Simulation summary

Q: What does r2SCAN with HSE06's shift give for amorphous GeSeS (atomic ratio Ge:Se:S = 11:81:8) (remark: a learned potential made the glass)?
A: The RI at 1550 nm is 2.486.

Q: What does r2SCAN and r2SCAN+rVV10 give for rhombohedral Bi2TeS2 [R3m, no. 160]?
A: The largest electro-optic tensor element rij is 8.78 pm/V, the largest EO figure of merit n³r is 334 pm/V and the maximum n³r/ε with ε along the applied field is 20.5 pm/V.

Task: estimate the DFT-r2SCAN result for orthorhombic ZrCoNi [Imma, no. 74].
Answer: Zr-site Vzz -0.94 ×10²¹ V/m², asymmetry parameter of the electric field gradient at Zr 0.49, Zr quadrupolar coupling constant CQ (absolute value) 4.01 MHz, highest pure quadrupole resonance frequency of zirconium 1.15 MHz, Co-site Vzz -2.56 ×10²¹ V/m² and asymmetry parameter of the electric field gradient at Co 0.42

Q: What does r2SCAN shifted to the HSE06 gap give for monoclinic KBa2ReN4 [P21, no. 4]?
A: The refractive index nb at 589 nm is 2.32, the refractive index at 589 nm nearly normal to the ab plane is 2.34 and the refractive index at 589 nm in a direction 3° from the a axis is 2.38.

Q: What does DFT-r2SCAN give for orthorhombic Ti2GeSi [Pmc21, no. 26]?
A: The computed energy band gap is 0.00 eV.

Task: estimate the r2SCAN+U+rVV10 result for triclinic CrSb2F12 [P-1, no. 2].
Answer: nearest-neighbour Sb–F distance 1.85 Å and nearest-neighbour Cr–F distance 2.00 Å

Task: estimate the r2SCAN+rVV10 result for triclinic RbCu2ZrCl8 [P-1, no. 2].
Answer: energy above hull (E_hull) 40 meV/atom, cohesive energy 3.73 eV per atom and theoretical density 3.08 g/cm3

Q: What does DFT-r2SCAN give for orthorhombic TbPdGa2 [Cmcm, no. 63]?
A: The elastic stiffness constant C11 is 187 GPa, the elastic stiffness constant C12 is 69.4 GPa, the elastic stiffness constant C13 is 94.8 GPa, the elastic stiffness constant C22 is 182 GPa, the elastic stiffness constant C23 is 61.9 GPa and the elastic stiffness constant C33 is 153 GPa.

Q: What does r2SCAN+rVV10 give for Cs2ZnTeS [P21/m]?
A: The computed smallest same-k valence-to-conduction gap with SOC is 2.01 eV.

Task: estimate the DFT-HSE06 result for MnF3 [C2/c].
Answer: magnitude of the largest Mn magnetic moment within atomic spheres 3.29 μB
Experiment gives it an ordered moment of 4 μB (monoclinic, for Mn, 4.2 K).

Q: What does DFT-r2SCAN give for trigonal Zr2Ni4InAl [P-3m1, no. 164]?
A: The CIELAB lightness L* is 73, the CIELAB a* (+ red, − green) is -4, the b* is -4 and the CIE 1976 a,b chroma is 5.

Task: estimate the DFT-r2SCAN result for tetragonal SrIrGe3 [I4mm, no. 107].
Answer: width of the hyperbolic region 0.00 eV and average interband ε₂ between 800 and 2500 nm 39

Task: estimate the r2SCAN+rVV10 with HSE06 band edges result for the Cd(0001)/β-silicon nitride-structured Si3N4(0001) interface.
Answer: barrier height ΦBn 4.24 eV

Task: estimate the DFT-r2SCAN result for cubic CuTi2S4.
Answer: formation enthalpy -1.36 eV per atom

Q: What does r2SCAN with HSE06 band edges give for F on O's site in Zr5Ti7O24 [Pc] (site 2a at 0.28 0.18 0.07, in the growth that favours it most) (remark: further charges may be stable)?
A: The defect formation energy at the valence band maximum (q = +1) is -3.67 eV.

Task: estimate the DFT-r2SCAN result for orthorhombic ErNiGe [Pnma, no. 62].
Answer: mean Bader effective charge QB of Er 1.58 e, mean Bader effective charge QB of Ni -0.67 e and mean Bader effective charge QB of Ge -0.91 e

Q: What does DFT-r2SCAN give for an orthorhombic MoMnAs2(010) slab [Pmn21, no. 31] (outermost layer As, subsurface MoMn)?
A: The surface formation energy is 1.31 J/m2.

Q: What does vdW-DF-cx give for tetragonal BaAu2B2 [I4/mmm, no. 139] (cell parameters taken from BaRh2B2)?
A: The density of states within about 0.2 eV of the Fermi energy is 0.401 states/eV per atom.

Task: estimate the DFT-HSE06 result for orthorhombic LaAl2SnSi [Cmcm, no. 63].
Answer: density of states within about 0.4 eV of the Fermi energy 0.513 states/eV per atom and maximum zone-centre phonon frequency ω_max of the modelled cell 342.1 cm^-1

Q: What does r2SCAN+rVV10 give for triclinic C24H42As2Cl2Pd [P-1, no. 2]?
A: The Cl quadrupolar coupling constant CQ (absolute value) is 37.6 MHz and the highest pure quadrupole resonance frequency of chlorine is 18.8 MHz.

Task: estimate the G0W0+BSE result for SiCl4 [I-43m] (at 1 GPa).
Answer: Eb (lowest direct exciton) 2.523 eV, lowest optically allowed excitonic transition energy 8.008 eV and BSE refractive index at 589 nm 1.605

Q: What does DFT-r2SCAN give for a neutral Hg vacancy in orthorhombic Cu2HgSiSe4 [Pmn21, no. 31] (Hg-rich)?
A: The unrelaxed defect formation energy is 0.96 eV and the Δμ_tot is 0.0 μB.

Q: What does DFT-r2SCAN give for Pd8AuSi2 [Immm]?
A: The Si-site Vzz is 1.96 ×10²¹ V/m² and the asymmetry parameter of the electric field gradient at Si is 0.94.

Q: What does r2SCAN+U give for orthorhombic NaLiFe(PO4)F [Pnma, no. 62]?
A: The energy above hull (E_hull) is 4 meV/atom and the theoretical density is 3.34 g/cm3.

Q: What does DFT-HSE06 give for Hf on Al's site next to Zr on Al's site in α-Al2O3 [R-3c] (remark: some electrons of Hf_Al–Zr_Al(-3) may be the host's own; some electrons of Hf_Al(-2) may be the host's own)?
A: The binding energy Eb for Hf_Al⁻² + Zr_Al⁻¹ → (Hf_Al–Zr_Al)⁻³ (positive = bound) is 1.81 eV.

Task: estimate the DFT-r2SCAN result for monoclinic La3Ir2Sn4 [C2/m, no. 12].
Answer: La 5d PDOS at EF (states/eV/La atom) 0.75, La 4f PDOS at EF (states/eV/La atom) 0.067, Ir 5d PDOS at EF (states/eV/Ir atom) 0.42, Sn 5s PDOS at EF (states/eV/Sn atom) 0.026 and Sn 5p PDOS at EF (states/eV/Sn atom) 0.25

Q: What does DFT-r2SCAN give for Hg2(CN2)Cl2 [P21/c]?
A: The formation enthalpy is -0.11 eV per atom.

Task: estimate the DFT-PBEsol result for a hexagonal Sc2Zn3Al(10-10) slab [P63/mmc, no. 194] (t_film = 9.1 Å).
Answer: surface formation energy 1.49 J/m2

Task: estimate the DFT-r2SCAN result for orthorhombic Y3TaB7 [Cmcm, no. 63].
Answer: CIELAB lightness L* 69, CIELAB a* (+ red, − green) 0.00, b* 3 and CIE 1976 a,b chroma 3

Task: estimate the DFT-PBEsol result for Nb3Al2Mo4 [P-3m1].
Answer: density of states within about 0.2 eV of the Fermi energy 0.657 states/eV per atom, G_VRH 71.51 GPa, Young's modulus (Voigt–Reuss–Hill average) 191.2 GPa, c11 299.0 GPa, c12 163.4 GPa and c13 124.2 GPa

Task: estimate the DFT-r2SCAN result for monoclinic ZrTi2Pd8 [C2/m, no. 12].
Answer: Zr-site Vzz -2.50 ×10²¹ V/m², asymmetry parameter of the electric field gradient at Zr 0.97, Zr quadrupolar coupling constant CQ (absolute value) 10.7 MHz, highest pure quadrupole resonance frequency of zirconium 2.83 MHz, Ti-site Vzz -0.36 ×10²¹ V/m² and asymmetry parameter of the electric field gradient at Ti 0.55

Q: What does DFT-r2SCAN give for orthorhombic La2Pd3Ge5 [Ibam, no. 72]?
A: The bulk modulus B0 is 106 GPa.